[HSE06] RbAuO2 in C2/m: mean distance from the Rb site to its 6 nearest neighbours = 2.891 Å